At the r2SCAN+SOC level, ZnInGaSeS3 [P1] shows a r2SCAN Eg w/ SOC of 2.17 eV.
At the r2SCAN+SOC level, RbK4Br5 [Immm] shows a r2SCAN Eg w/ SOC of 4.94 eV.
At the r2SCAN+SOC level, Cs3NiH5 [P4/mbm] shows a r2SCAN Eg w/ SOC of 1.87 eV.
At the r2SCAN+SOC level, HgSnBrCl [Pm] shows a r2SCAN Eg w/ SOC of 1.30 eV.